We ran DFT (PBEsol) on the tungsten indium oxide WInO₄ (Cmmm, No. 65) (+3% biaxial strain in the (001) plane, other dimensions held) (remark: without LO-TO splitting) and found that its highest optical phonon frequency at Γ is 680 cm⁻¹. When TaWSe4 (Pm) is calculated with r2SCAN+rVV10, the volume per atom is 21.3 A^3/atom. When the (100) surface of BaZr4N6 (C2/c) is calculated with DFT (r2SCAN), the valence band maximum below the vacuum level is 1.48 eV. When amorphous zinc gallium tin tungsten oxide (Ga/(Zn+Ga+Sn+W) = 0.23, Sn/(Zn+Ga+Sn+W) = 0.15, W/(Zn+Ga+Sn+W) = 0.12) is calculated with r2SCAN+rVV10 (remark: a learned potential made the glass), the harmonic specific heat at 100 K is 0.195 J/(g K), the harmonic specific heat at 150 K is 0.278 J/(g K), the harmonic specific heat at 200 K is 0.342 J/(g K), the harmonic specific heat at 250 K is 0.389 J/(g K), the harmonic specific heat at room temperature is 0.424 J/(g K) and the harmonic specific heat at 400 K is 0.469 J/(g K). We ran hybrid DFT (HSE06) on tellurium (Te) (P3₁21, No. 152) (+4.5% shear strain between [0001] and [1-100]) and found that its lowest zone-center optical phonon frequency (negative if imaginary) is 81.17 cm⁻¹. We ran PET-OMat-S (machine-learned potential) on ordered Nb₂Se₁.₅S₁.₅ (Pm, No. 6) and found that its Hill-averaged shear modulus G_H is 36.44 GPa, its modulus of elasticity (Hill average) is 93.57 GPa, its Poisson's ratio ν_H in the Hill approximation is 0.284, its longitudinal acoustic velocity (polycrystalline average) is 4.505 km s⁻¹, its transverse elastic wave velocity in the polycrystal is 2.475 km s⁻¹ and its θ_D from elastic constants is 304.3 K. When CsTlCO₃ (C2/m, No. 12) is calculated with hybrid DFT (HSE06), the calculated lowest direct bandgap is 4.18 eV, the calculated energy gap including spin-orbit interaction is 4.06 eV and the calculated minimum vertical band gap in the presence of SOC is 4.09 eV. When the calcium zirconium nitride CaZr₂N₃ (P3̄m1, No. 164) is calculated with DFT (PBEsol), the formation energy from the elements is -1.77 eV per atom. We ran DFT (r2SCAN) on BaRhIrZn intermetallic (R3m, No. 160) and found that its EFG V_zz (Zn) is 12.1 ×10²¹ V/m², its EFG asymmetry parameter η at the Zn site is 0.00, its abs(C_Q) for Zn is 35.6 MHz and its highest Zn NQR frequency is 10.7 MHz. When Y₄Ru₂Rh intermetallic (R3̄m, No. 166) is calculated with DFT (r2SCAN), the average QTAIM atomic volume of Y is 16.6 Å3, the average QTAIM atomic volume of Ru is 32.4 Å3 and the average QTAIM atomic volume of Rh is 24.3 Å3. We ran r2SCAN with HSE06 band edges on Ti on Al's site in BaAl2(P2O7)2 (P-1) (in the growth that favours it most) and found that its energy of formation for net charge +1 with the electron chemical potential at the VBM is -3.03 eV, its energy of formation for net charge -1 with the electron chemical potential at the VBM is 7.30 eV, its energy of formation for net charge -2 with the electron chemical potential at the VBM is 14.43 eV and its energy of formation for net charge -3 with the electron chemical potential at the VBM is 22.55 eV. When the (110) surface of Ca5Ag3 (I4/mcm) (ending in Ag over 2 Ca) is calculated with DFT (r2SCAN), the electron work function is 3.03 eV. When Hf₃Mn₈Al intermetallic (Cm, No. 8) is calculated with DFT (r2SCAN), the magnetic moment is 0.01 μB per atom. We ran r2SCAN with HSE06 band edges on v(Cu) in 3R β-cuprous thiocyanate (R3m, No. 160) (in equilibrium with the phases into which the crystal would decompose) (remark: further charges may be stable) and found that its energy of formation for net charge -1 with the electron chemical potential at the VBM is 0.79 eV. We ran DFT (r2SCAN) on HfZrPtCu (Amm2) and found that its n(Cu 3d) per atom summed over filled states is 9.6 and its E_F-referenced center of mass of the occupied Cu 3d partial DOS is -3.62 eV. When krausite (KFe(SO₄)₂·H₂O) is calculated with r2SCAN+U, the rms vibrational amplitude of K in the a direction at 298 K is 0.123 Å, the root-mean-square displacement of potassium atoms along b at 298 K is 0.153 Å, the rms thermal displacement of K atoms parallel to c at 298 K is 0.155 Å, the rms vibrational amplitude of Fe in the a direction at 298 K is 0.105 Å, the root-mean-square displacement of iron atoms along b at 298 K is 0.082 Å and the rms thermal displacement of Fe atoms parallel to c at 298 K is 0.101 Å. We ran perturbation theory (r2SCAN) on the barium zinc selenide Ba₂ZnSe₃ (Pnma, No. 62) and found that its ε_∞ used in AMSET is 5.6. When CuMgInF6 (P42nm) is calculated with DFT (r2SCAN), the R at λ = 450 nm is 3 %, the R at λ = 550 nm is 3 %, the R at λ = 633 nm is 6 % and the R at λ = 650 nm is 6 %. When vanadium replacing scandium in Sc(TeO₃)F (Pnna, No. 52) (site 4d at 0.07 0.25 0.25) is calculated with r2SCAN with HSE06 band edges, the (2+/+) charge transition level below the CBM is 4.32 eV, the (+/0) charge transition level above the VBM is 1.73 eV, the (+/0) charge transition level below the CBM is 2.86 eV, the (0/-) charge transition level above the VBM is 3.31 eV and the (0/-) charge transition level below the CBM is 1.28 eV. We ran DFT (r2SCAN) on Sc₂PtAu intermetallic (Pmc2₁, No. 26) and found that its average QTAIM atomic volume of Sc is 11.0 Å3, its average QTAIM atomic volume of Pt is 28.0 Å3 and its average QTAIM atomic volume of Au is 27.1 Å3. When the cesium potassium lithium telluride Cs₂KLiTe₂ (Ibam, No. 72) is calculated with r2SCAN+rVV10 shifted to the HSE06 gap, the lowest photon energy with direct absorption coefficient α_dir ≥ 1 μm⁻¹ is 3.10 eV, the calculated energy difference ΔE (absorption onset minus band gap) is 0.14 eV, the lowest photon energy with direct absorption coefficient α_dir ≥ 10 μm⁻¹ is 3.58 eV, the α_direct at λ = 589 nm is 0.00 per μm and the ideal solar conversion efficiency of a 0.5 micron thick PV cell without phonon-assisted absorption is 3.4 %. When the manganese tin selenide Mn₃Sn₂Se₂ (R3̄m, No. 166) is calculated with DFT (r2SCAN), the interband contribution to ε_2 at 0.5 eV is 41, the interband contribution to ε_2 at 0.75 eV is 36, the interband contribution to ε_2 at 1 eV is 24, the interband contribution to ε_2 at 1.25 eV is 17, the interband contribution to ε_2 at 1.5 eV is 15 and the interband contribution to ε_2 at 2 eV is 15. We ran WC on the titanium indium fluoride TiInF₆ (R3̄, No. 148) (remark: doubtful: it includes the strain energy of another functional's geometry) and found that its formation energy from the elements is -2.88 eV per atom. When Ti₂TaMo₃ intermetallic (Cmmm, No. 65) (+2% uniaxial strain along [100]) is calculated with PET-OMAD-S (machine-learned potential), the volume per atom is 15.7 A^3/atom.